GaSiO3 (P-31m) | HSE | calculated Eg^dir: 5.44 eV | calculated Eg^SOC: 5.44 eV
F5K3OSn (P21, no. 4) | HSE | calculated Eg^dir: 4.85 eV | calculated Eg^SOC: 4.85 eV
Cs6Cu2SeSi2Te7 (Pm, no. 6) | r²SCAN | calculated Eg^dir: 1.52 eV
BeAlH5 (C2/c) | HSE | calculated Eg^dir: 5.34 eV | calculated Eg^SOC: 4.81 eV
Br2Ce2Cl3 (C2/m, no. 12) | HSE | calculated Eg^dir: 1.15 eV
Er2HoTe6Tl3 (C2/m, no. 12) | HSE (remark: 4f levels left out) | calculated Eg^dir: 1.53 eV | calculated Eg^SOC: 0.83 eV | calculated lowest direct bandgap including spin-orbit interaction: 1.27 eV
O4ThTi (I41/a, no. 88) | HSE | calculated Eg^dir: 5.55 eV
TiRuIrGa (F-43m) | r²SCAN | calculated Eg^dir: 0.14 eV | calculated Eg^SOC: 0.06 eV
Mo0.619Cr0.381Si2 (P6222, no. 180), random solid solution | HSE | calculated Eg^dir: 1.39 eV | calculated band-gap bowing: -0.53 eV
CeN6Na3U2 (C2/m, no. 12) | r²SCAN | calculated Eg^dir: 0.45 eV | calculated Eg^SOC: 0.28 eV
BiMnO4 (Cmcm, no. 63) | HSE | calculated Eg^dir: 2.49 eV | calculated Eg^SOC: 2.11 eV
S2Se2Te3Y4 (C2/m, no. 12) | HSE | calculated Eg^dir: 2.13 eV | calculated Eg^SOC: 1.99 eV | calculated lowest direct bandgap including spin-orbit interaction: 2.04 eV